Q: What does DFT-r2SCAN give for Ba₃ZnSb₂O₉ [P6₃/mmc, #194]?
A: The rigidity modulus is 46.3 GPa, the Young's modulus is 123 GPa, the Poisson's coefficient ν is 0.32, the crystallographic density D_x is 6.65 g/cm^3, the bulk modulus −V(∂P/∂V) is 115 GPa and the elastic anisotropy index Aᵁ is 0.84.

Task: estimate the r²SCAN+rVV10 result for PdTe₃ [P3̄m1, #164].
Answer: rigidity modulus 26 GPa and Young's modulus 66 GPa

Q: What does DFT-r2SCAN give for FePd₉Al₂ [P4/mmm, #123]?
A: The rigidity modulus is 57.2 GPa, the Young's modulus is 156 GPa, the Poisson's coefficient ν is 0.36, the crystallographic density D_x is 10.2 g/cm^3, the bulk modulus −V(∂P/∂V) is 183 GPa and the elastic anisotropy index Aᵁ is 1.6.

Task: estimate the r²SCAN+U result for SrCo(PO₄)₂ [P1̄, #2].
Answer: rigidity modulus 22.7 GPa, Young's modulus 56.9 GPa, Poisson's coefficient ν 0.26, crystallographic density D_x 3.52 g/cm^3, bulk modulus −V(∂P/∂V) 32.4 GPa and elastic anisotropy index Aᵁ 2.7

Task: estimate the r²SCAN+rVV10 result for Cs₂SnTeS₄ [I4/mcm, #140].
Answer: rigidity modulus 12 GPa and Young's modulus 32 GPa

Q: What does DFT-PBEsol give for D019 Ni₃In?
A: The rigidity modulus is 63 GPa and the Young's modulus is 169 GPa.

Task: estimate the DFT-r2SCAN result for CaBe5P4 [P2/m].
Answer: rigidity modulus 68 GPa and Young's modulus 162 GPa

Task: estimate the DFT-r2SCAN result for C14 HfOs₂.
Answer: rigidity modulus 97.5 GPa, Young's modulus 263 GPa, Poisson's coefficient ν 0.35, crystallographic density D_x 18.7 g/cm^3, bulk modulus −V(∂P/∂V) 290 GPa and elastic anisotropy index Aᵁ 0.16

Q: What does DFT-r2SCAN give for Li₄B₃C₅ [Cmm2, #35]?
A: The rigidity modulus is 149 GPa and the Young's modulus is 348 GPa.

Q: What does DFT-r2SCAN give for Y₅Sc₃S₈ [R3̄m, #166]?
A: The rigidity modulus is 50.2 GPa, the Young's modulus is 129 GPa, the Poisson's coefficient ν is 0.29, the crystallographic density D_x is 4.37 g/cm^3, the bulk modulus −V(∂P/∂V) is 101 GPa and the elastic anisotropy index Aᵁ is 2.3.

Q: What does DFT-r2SCAN give for Rb2Al2Sb2O7 [P-3m1]?
A: The rigidity modulus is 26 GPa and the Young's modulus is 67 GPa.

Task: estimate the DFT-r2SCAN result for Fe₃InSn₂ [P6/mmm, #191].
Answer: rigidity modulus 59.4 GPa, Young's modulus 148 GPa, Poisson's coefficient ν 0.25, crystallographic density D_x 7.94 g/cm^3, bulk modulus −V(∂P/∂V) 98.1 GPa and elastic anisotropy index Aᵁ 0.29

Task: estimate the DFT-r2SCAN result for Au3In2Sn2 [C2/m].
Answer: rigidity modulus 11.1 GPa, Young's modulus 31.3 GPa, Poisson's coefficient ν 0.41, crystallographic density D_x 10.6 g/cm^3, bulk modulus −V(∂P/∂V) 51.7 GPa and elastic anisotropy index Aᵁ 6.6

Task: estimate the DFT-r2SCAN result for FeCo₇ [Fmmm, #69].
Answer: rigidity modulus 92.0 GPa, Young's modulus 240 GPa, Poisson's coefficient ν 0.31, crystallographic density D_x 8.88 g/cm^3, bulk modulus −V(∂P/∂V) 207 GPa and elastic anisotropy index Aᵁ 2.3

Q: What does DFT-r2SCAN give for Sc₈CTe₄S₃ [R3̄m, #166]?
A: The rigidity modulus is 59.0 GPa, the Young's modulus is 144 GPa, the Poisson's coefficient ν is 0.22, the crystallographic density D_x is 4.92 g/cm^3, the bulk modulus −V(∂P/∂V) is 86.7 GPa and the elastic anisotropy index Aᵁ is 0.19.

Task: estimate the DFT-r2SCAN result for MgNi₃P₂ [Pmmn, #59].
Answer: rigidity modulus 44 GPa and Young's modulus 121 GPa